In4PAs3 (space group Amm2)
functional: PBEsol
unit cell volume (16 atoms): 440.4 Å³

AuCu3-type LuGa₃
functional: PBE
unit cell volume: 74.86 Å³
number of formula units Z: 1

ordered HfSn₀.₅Ge₀.₅O₄ (space group P2/m)
functional: PBEsol
unit cell volume: 139.4 Å³
number of atoms in the cell: 12

LaY3Se4 (space group Pm-3m)
functional: vdW-DF
unit cell volume (Z = 1): 213.1 Å³
volume per atom: 26.63 Å³

ScInN (space group P-3m1)
functional: r2SCAN
unit cell volume (6 atoms): 116.5 Å³

ZrPtSi2 (space group Pmn21)
functional: PBEsol
unit cell volume: 123.7 Å³
number of formula units Z: 2

GaB₂NP₂ (space group P3m1)
functional: SOGGA
unit cell volume: 69.56 Å³
number of formula units Z: 1
volume per atom: 11.59 Å³

alpha-VIr
functional: r2SCAN
unit cell volume: 108.6 Å³
number of formula units Z: 4

ordered Ba₀.₅Sr₀.₅HfO₃ (space group P4/mmm)
functional: r2SCAN
unit cell volume: 141.3 Å³
number of atoms in the cell: 10

HfSSe (space group R3m)
functional: PBE+D3(BJ)
unit cell volume (hexagonal axes): 203.9 Å³
number of formula units Z: 3

cesium dititanate (space group Fdd2)
functional: r2SCAN+U
unit cell volume: 1576 Å³
number of atoms in the cell: 72

GeTe (space group Pnma)
functional: r2SCAN+rVV10
unit cell volume (Z = 4): 226.7 Å³

AgPt₃Au₂ (space group C2)
functional: PET-OMat-S (machine-learned potential)
unit cell volume (12 atoms): 199.5 Å³
volume per atom: 16.63 Å³

Hf3NbSe8 (space group R-3m)
functional: r2SCAN+rVV10
unit cell volume (hexagonal axes): 901.8 Å³
number of atoms in the cell: 36

Ti₃Mo₂S₂ (space group I4/mmm)
functional: r2SCAN
unit cell volume (14 atoms): 228.9 Å³

AuHO₂ (space group Pmn2₁)
functional: rVV10
unit cell volume: 95.51 Å³
number of formula units Z: 2
volume per atom: 11.94 Å³

La₄CTe (space group C2/c)
functional: r2SCAN
unit cell volume (Z = 4): 748.3 Å³

ordered Ga₀.₅Al₀.₅P (space group P-4m2)
functional: WC
unit cell volume (4 atoms): 82.42 Å³

K₂B₂S₅ (space group Pnma)
functional: HSE06
unit cell volume (36 atoms): 971.6 Å³

Ti₂Pd₂GaBi (space group I-42d)
functional: PET-OMat-S (machine-learned potential)
unit cell volume: 469.7 Å³
number of atoms in the cell: 24
volume per atom: 19.57 Å³

ZnGaSnBi₂Sb (space group Imm2)
functional: AM05
unit cell volume (12 atoms): 400.5 Å³

Ba₅Gd₈Co₄O₂₁ (space group I4/m)
functional: r2SCAN+U
unit cell volume: 1113 Å³
number of atoms in the cell: 76
volume per atom: 14.65 Å³

TaAl2 (space group P6/mmm)
functional: SCAN
unit cell volume (Z = 1): 47.53 Å³
volume per atom: 15.84 Å³

CsKGe2Bi2 (space group P3m1)
functional: PBEsol
unit cell volume (6 atoms): 212.0 Å³

GaAl₄AsP₄ (space group I-4)
functional: SevenNet-l3i5+D3(BJ) (machine-learned potential)
unit cell volume: 413.1 Å³
number of formula units Z: 2

Ga₂SiO₅ (space group P-1)
functional: r2SCAN
unit cell volume (32 atoms): 321.0 Å³

Sc₃Mg₃PtAu₂ (space group P-62m)
functional: r2SCAN
unit cell volume: 177.8 Å³
number of formula units Z: 1

B2 MgY
functional: r2SCAN
unit cell volume: 55.53 Å³
number of formula units Z: 1

L10 CoPt
functional: r2SCAN
unit cell volume: 26.70 Å³
number of formula units Z: 1
volume per atom: 13.35 Å³

Nb₃Fe₈Al (space group P3m1)
functional: PBE
unit cell volume: 155.2 Å³
number of formula units Z: 1

MgAu₄CuAl₂ (space group R-3m)
functional: EAM (force field)
unit cell volume (hexagonal axes): 411.4 Å³
number of atoms in the cell: 24
volume per atom: 17.14 Å³

antiperovskite Ba3SnO (space group Pm-3m)
functional: CAM-B3LYP
unit cell volume (Z = 1): 167.2 Å³